crystal, space group, functional, result, experiment
CrS6F2, "C2/m, No. 12", r2SCAN+rVV10, energy above hull (E_hull) 314 meV per atom; cohesive energy 3.38 eV per atom; density ρ 2.81 g/cm^3, -
Fr2P3, "Fmmm, No. 69", r2SCAN+rVV10, energy above hull (E_hull) 0.0 meV per atom; density ρ 4.88 g/cm^3; SOC-corrected formation energy -0.568 eV per atom, -
Cs2CaGeCl6, Fm-3m, r2SCAN+rVV10, energy above hull (E_hull) 30 meV per atom; cohesive energy 3.69 eV per atom; density ρ 3.26 g/cm^3, -
CsGaNpBr6, "P312, No. 149", r2SCAN+rVV10, energy above hull (E_hull) 174 meV per atom; cohesive energy 3.44 eV per atom; density ρ 4.14 g/cm^3; SOC-corrected formation energy -1.478 eV per atom, -
Hg2SeAt, C2, r2SCAN+rVV10, energy above hull (E_hull) 30 meV per atom; density ρ 8.42 g/cm^3; SOC-corrected formation energy -0.166 eV per atom, -
SrV2O6, "C222, No. 21", r2SCAN meta-GGA, energy above hull (E_hull) 1 meV per atom; cohesive energy 5.95 eV per atom; density ρ 3.65 g/cm^3, -
BaHf15O31, "P1, No. 1", r2SCAN meta-GGA, energy above hull (E_hull) 91 meV per atom; cohesive energy 7.64 eV per atom; density ρ 9.72 g/cm^3; SOC-corrected formation energy -3.690 eV per atom, -
tetragonal MnV2O4, "I41/a, No. 88", r2SCAN+U, energy above hull (E_hull) 0.0 meV per atom; density ρ 4.72 g/cm^3, "MnV2O4 (cubic spinel, Fd-3m): density 4.76 g/cm³ (pycnometry)"